Computed values

G0W0 with spin-orbit coupling run on CuAu-type In0.5Ga0.5As finished: computed band gap = 0.6 eV; vs expt.: In0.5Ga0.5As (alloy): band gap 0.8 eV (polycrystal, 100 K, direct, n = 5e16 to 2.5e18 cm-3, photoconductivity)